VBe$_2$RbF$_8$ (R$\bar{3}$)
functional: r2SCAN+U
field gradient Vzz (Rb): 6.50 ×10²¹ V/m²
field gradient's asymmetry (Rb): 0.00
quadrupole coupling size (Rb): 21.0 MHz
highest NQR line (Rb): 10.5 MHz
field gradient Vzz (Be): -0.41 ×10²¹ V/m²
field gradient's asymmetry (Be): 0.00

InSiSe$_3$ (C2/m)
functional: r2SCAN+rVV10
field gradient Vzz (In): -9.44 ×10²¹ V/m²
field gradient's asymmetry (In): 0.09
quadrupole coupling size (In): 176 MHz
highest NQR line (In): 29.4 MHz
field gradient Vzz (Si): -0.88 ×10²¹ V/m²
field gradient's asymmetry (Si): 0.00

AcCuS2 (P21/c)
functional: r2SCAN
field gradient Vzz (Cu): 9.29 ×10²¹ V/m²
field gradient's asymmetry (Cu): 0.14
quadrupole coupling size (Cu): 49.4 MHz
highest NQR line (Cu): 24.8 MHz
field gradient Vzz (Ac): -16.9 ×10²¹ V/m²
field gradient's asymmetry (Ac): 0.43

Ir$_7$Sc$_3$B$_2$ (Cmmm)
functional: r2SCAN
field gradient Vzz (B): 0.12 ×10²¹ V/m²
quadrupole coupling size (B): 0.123 MHz
highest NQR line (B): 0.062 MHz

Nb$_3$Mg$_5$N$_8$ (R$\bar{3}$m)
functional: r2SCAN
field gradient Vzz (Nb): 4.13 ×10²¹ V/m²
field gradient's asymmetry (Nb): 0.09
quadrupole coupling size (Nb): 31.9 MHz
highest NQR line (Nb): 5.32 MHz

RuTi$_2$Ge$_2$ (P4/mbm)
functional: r2SCAN
field gradient Vzz (Ti): -1.75 ×10²¹ V/m²
field gradient's asymmetry (Ti): 0.94
quadrupole coupling size (Ti): 10.5 MHz
highest NQR line (Ti): 2.03 MHz
field gradient Vzz (Ru): -2.04 ×10²¹ V/m²
field gradient's asymmetry (Ru): 0.00

Mg3AuBi (P21/m)
functional: r2SCAN
field gradient Vzz (Bi): 32.5 ×10²¹ V/m²
field gradient's asymmetry (Bi): 0.41
quadrupole coupling size (Bi): 331 MHz
highest NQR line (Bi): 54.5 MHz

LuSF (R-3m)
functional: r2SCAN
field gradient Vzz (S): 1.37 ×10²¹ V/m²
field gradient's asymmetry (S): 0.00
quadrupole coupling size (S): 2.31 MHz
highest NQR line (S): 1.15 MHz
field gradient Vzz (F): -2.70 ×10²¹ V/m²
field gradient's asymmetry (F): 0.00

Gd5As2O10Br (C2/m)
functional: r2SCAN
field gradient Vzz (As): -25.2 ×10²¹ V/m²
field gradient's asymmetry (As): 0.20
quadrupole coupling size (As): 189 MHz
highest NQR line (As): 95.3 MHz
field gradient Vzz (Br): 9.55 ×10²¹ V/m²
field gradient's asymmetry (Br): 0.41

Zn$_2$NiZr (Cmcm)
functional: r2SCAN
field gradient Vzz (Zr): 4.33 ×10²¹ V/m²
field gradient's asymmetry (Zr): 0.06
quadrupole coupling size (Zr): 18.4 MHz
highest NQR line (Zr): 5.52 MHz
field gradient Vzz (Ni): 4.23 ×10²¹ V/m²
field gradient's asymmetry (Ni): 0.30

Bi$_2$CoO$_7$S (Pbcm)
functional: r2SCAN+U+rVV10
field gradient Vzz (Co): 6.34 ×10²¹ V/m²
field gradient's asymmetry (Co): 0.33
quadrupole coupling size (Co): 64.4 MHz
highest NQR line (Co): 13.6 MHz
field gradient Vzz (S): 0.37 ×10²¹ V/m²
field gradient's asymmetry (S): 0.73

Ir$_4$Rh$_4$Co (I4/mmm)
functional: r2SCAN
field gradient Vzz (Co): 1.04 ×10²¹ V/m²
field gradient's asymmetry (Co): 0.00
quadrupole coupling size (Co): 10.6 MHz
highest NQR line (Co): 2.27 MHz
field gradient Vzz (Rh): -0.94 ×10²¹ V/m²

La3CoSi3 (P-1)
functional: r2SCAN
field gradient Vzz (Co): -2.93 ×10²¹ V/m²
field gradient's asymmetry (Co): 0.70
quadrupole coupling size (Co): 29.7 MHz
highest NQR line (Co): 6.03 MHz

Ag8SnSe6 (Pmn21)
functional: r2SCAN
field gradient Vzz (Sn): 2.88 ×10²¹ V/m²
field gradient's asymmetry (Sn): 0.03

CdTl$_2$SiS$_4$ (I$\bar{4}$2m)
functional: r2SCAN+rVV10
field gradient Vzz (S): 8.49 ×10²¹ V/m²
field gradient's asymmetry (S): 0.57
quadrupole coupling size (S): 14.3 MHz
highest NQR line (S): 7.50 MHz

Cu$_3$K$_2$CsAs$_2$ (R$\bar{3}$m)
functional: r2SCAN+rVV10
field gradient Vzz (Cs): -5.60 ×10²¹ V/m²
field gradient's asymmetry (Cs): 0.00
quadrupole coupling size (Cs): 0.464 MHz
highest NQR line (Cs): 0.099 MHz
field gradient Vzz (K): 1.25 ×10²¹ V/m²
field gradient's asymmetry (K): 0.00

Ga$_3$CoY$_3$Ge$_2$ (P$\bar{6}$2m)
functional: r2SCAN
field gradient Vzz (Y): -2.12 ×10²¹ V/m²
field gradient's asymmetry (Y): 0.23
field gradient Vzz (Co): 5.87 ×10²¹ V/m²
field gradient's asymmetry (Co): 0.00
quadrupole coupling size (Co): 59.7 MHz
highest NQR line (Co): 12.8 MHz

BiY$_4$SbSe$_2$ (P2/m)
functional: r2SCAN+rVV10
field gradient Vzz (Bi): 4.25 ×10²¹ V/m²
field gradient's asymmetry (Bi): 0.11
quadrupole coupling size (Bi): 43.4 MHz
highest NQR line (Bi): 7.22 MHz
field gradient Vzz (Sb): 2.31 ×10²¹ V/m²
field gradient's asymmetry (Sb): 0.03

GaCu$_2$YSi (I4mm)
functional: r2SCAN
field gradient Vzz (Y): 1.95 ×10²¹ V/m²
field gradient's asymmetry (Y): 0.00
field gradient Vzz (Cu): 0.78 ×10²¹ V/m²
field gradient's asymmetry (Cu): 0.65
quadrupole coupling size (Cu): 4.14 MHz
highest NQR line (Cu): 2.21 MHz

Al$_2$Cu$_8$Si (C2/m)
functional: r2SCAN
field gradient Vzz (Al): 0.28 ×10²¹ V/m²
field gradient's asymmetry (Al): 0.56
quadrupole coupling size (Al): 1.00 MHz
highest NQR line (Al): 0.285 MHz
field gradient Vzz (Si): -0.68 ×10²¹ V/m²
field gradient's asymmetry (Si): 0.69

La3Zn3Ge2SbO14 (P321)
functional: r2SCAN
field gradient Vzz (Sb): -1.53 ×10²¹ V/m²
field gradient's asymmetry (Sb): 0.00
quadrupole coupling size (Sb): 20.1 MHz
highest NQR line (Sb): 6.03 MHz

ThK$_2$I$_6$ (P$\bar{3}$1m)
functional: r2SCAN+rVV10
field gradient Vzz (K): 0.41 ×10²¹ V/m²
field gradient's asymmetry (K): 0.00
quadrupole coupling size (K): 0.605 MHz
highest NQR line (K): 0.302 MHz
field gradient Vzz (Th): -0.90 ×10²¹ V/m²
field gradient's asymmetry (Th): 0.00

Y2Ni2Pt5Ga (P4/mbm)
functional: r2SCAN
field gradient Vzz (Y): -4.09 ×10²¹ V/m²
field gradient's asymmetry (Y): 0.63
field gradient Vzz (Ni): 2.95 ×10²¹ V/m²
quadrupole coupling size (Ni): 11.6 MHz
highest NQR line (Ni): 5.84 MHz

Ti3TaRh2 (P4/mmm)
functional: r2SCAN
field gradient Vzz (Ta): 27.9 ×10²¹ V/m²
field gradient's asymmetry (Ta): 0.00
quadrupole coupling size (Ta): 2139 MHz
highest NQR line (Ta): 458 MHz
field gradient Vzz (Rh): -5.76 ×10²¹ V/m²
field gradient's asymmetry (Rh): 0.00